Calculated properties

DFT-PBEsol gives CuAgIrRh (No. 156) a DOS within ~0.2 eV of E$_F$ of 0.913 states/eV per atom, an avg. Fermi velocity v$_F$ of 3.855 10⁵ m/s, a Voigt–Reuss–Hill shear modulus of 82.06 GPa, a Young's modulus (Voigt–Reuss–Hill average) of 218.4 GPa, an elastic stiffness constant C$_{11}$ of 387.4 GPa and an elastic stiffness constant C$_{12}$ of 165.6 GPa.
r2SCAN+rVV10 gives InYNa$_2$O$_4$ (No. 166) a calculated E$_g$ of 3.00 eV.